* AlB2-type vanadium diboride: PBEsol directionally averaged resistivity–mean free path product 7.111 10⁻¹⁶ Ω m², in-plane ρ0 × λ (⊥ c) 7.597 10⁻¹⁶ Ω m², product of resistivity and electron mean free path along the c direction 6.303 10⁻¹⁶ Ω m², isotropic Poisson ratio (VRH) 0.167, polycrystalline longitudinal sound velocity 11.07 km s⁻¹, aggregate shear-wave velocity VS 7.002 km s⁻¹
* TaNbW2 (P4/mmm): PBEsol directionally averaged resistivity–mean free path product 6.726 10⁻¹⁶ Ω m², in-plane ρ0 × λ (⊥ c) 6.770 10⁻¹⁶ Ω m², product of resistivity and electron mean free path along the c direction 6.641 10⁻¹⁶ Ω m², isotropic Poisson ratio (VRH) 0.353, polycrystalline longitudinal sound velocity 4.782 km s⁻¹, aggregate shear-wave velocity VS 2.280 km s⁻¹
* AuGaY (P6_3/mmc, #194): PBEsol directionally averaged resistivity–mean free path product 13.02 10⁻¹⁶ Ω m², in-plane ρ0 × λ (⊥ c) 20.34 10⁻¹⁶ Ω m², product of resistivity and electron mean free path along the c direction 7.573 10⁻¹⁶ Ω m², isotropic Poisson ratio (VRH) 0.273, polycrystalline longitudinal sound velocity 4.155 km s⁻¹, aggregate shear-wave velocity VS 2.322 km s⁻¹
* CuGaTi2 (I4/mmm, #139): PBEsol directionally averaged resistivity–mean free path product 7.741 10⁻¹⁶ Ω m², in-plane ρ0 × λ (⊥ c) 6.581 10⁻¹⁶ Ω m², product of resistivity and electron mean free path along the c direction 11.96 10⁻¹⁶ Ω m², isotropic Poisson ratio (VRH) 0.360, polycrystalline longitudinal sound velocity 5.425 km s⁻¹, aggregate shear-wave velocity VS 2.540 km s⁻¹
* hexagonal tantalum diboride: r2SCAN directionally averaged resistivity–mean free path product 5.730 10⁻¹⁶ Ω m², in-plane ρ0 × λ (⊥ c) 5.832 10⁻¹⁶ Ω m², product of resistivity and electron mean free path along the c direction 5.535 10⁻¹⁶ Ω m², isotropic Poisson ratio (VRH) 0.227, polycrystalline longitudinal sound velocity 6.972 km s⁻¹, aggregate shear-wave velocity VS 4.144 km s⁻¹
* ordered MoSb0.5P0.5 (P-6m2, #187): PBEsol directionally averaged resistivity–mean free path product 10.53 10⁻¹⁶ Ω m², in-plane ρ0 × λ (⊥ c) 12.86 10⁻¹⁶ Ω m², product of resistivity and electron mean free path along the c direction 7.726 10⁻¹⁶ Ω m², isotropic Poisson ratio (VRH) 0.270, polycrystalline longitudinal sound velocity 6.177 km s⁻¹, aggregate shear-wave velocity VS 3.466 km s⁻¹
* Al2RhTi (P4/mmm, #123): r2SCAN directionally averaged resistivity–mean free path product 10.04 10⁻¹⁶ Ω m², in-plane ρ0 × λ (⊥ c) 8.835 10⁻¹⁶ Ω m², product of resistivity and electron mean free path along the c direction 13.80 10⁻¹⁶ Ω m², isotropic Poisson ratio (VRH) 0.300, polycrystalline longitudinal sound velocity 6.651 km s⁻¹, aggregate shear-wave velocity VS 3.553 km s⁻¹
* N2TaTi (P-6m2, #187): PBEsol directionally averaged resistivity–mean free path product 10.86 10⁻¹⁶ Ω m², in-plane ρ0 × λ (⊥ c) 16.61 10⁻¹⁶ Ω m², product of resistivity and electron mean free path along the c direction 6.413 10⁻¹⁶ Ω m², isotropic Poisson ratio (VRH) 0.265, polycrystalline longitudinal sound velocity 7.240 km s⁻¹, aggregate shear-wave velocity VS 4.092 km s⁻¹
* Cu2PtRh (I4/mmm, #139): r2SCAN directionally averaged resistivity–mean free path product 6.327 10⁻¹⁶ Ω m², in-plane ρ0 × λ (⊥ c) 5.856 10⁻¹⁶ Ω m², product of resistivity and electron mean free path along the c direction 7.538 10⁻¹⁶ Ω m², isotropic Poisson ratio (VRH) 0.377, polycrystalline longitudinal sound velocity 4.632 km s⁻¹, aggregate shear-wave velocity VS 2.058 km s⁻¹
* ordered W0.5Mo0.5 (P2_1/m, #11): PBEsol (remark: doubtful) directionally averaged resistivity–mean free path product 6.897 10⁻¹⁶ Ω m²
* ZrTaSi2 (R-3m): PBEsol directionally averaged resistivity–mean free path product 12.86 10⁻¹⁶ Ω m², in-plane ρ0 × λ (⊥ c) 12.66 10⁻¹⁶ Ω m², product of resistivity and electron mean free path along the c direction 13.29 10⁻¹⁶ Ω m², isotropic Poisson ratio (VRH) 0.320, polycrystalline longitudinal sound velocity 5.370 km s⁻¹, aggregate shear-wave velocity VS 2.764 km s⁻¹